Computed values

crystal, symmetry, system, functional, remark, result
RbHCl, P21/c, -, r2SCAN+rVV10 shifted to the HSE06 gap, -, 589 nm refractive index for polarization 41° off the c-axis 1.48; RI at 589 nm (along b) 1.48; n(589 nm) at 39° from the a axis 1.50
CoGeNiO4, #74, -, r2SCAN+U, -, c_v at 298 K 0.515 kJ/(kg K)
Al11O15N, P1, N vacancy, r2SCAN with HSE06 band edges, further charges may be stable, free-to-bound emission linewidth at 300 K (electron capture in charge state +2) 0.81 eV
Ag2GaTe3, #9, neutral missing tellurium atom, r2SCAN+rVV10, -, total magnetic moment difference (cell with one vacancy minus perfect cell) 0.00 Bohr magnetons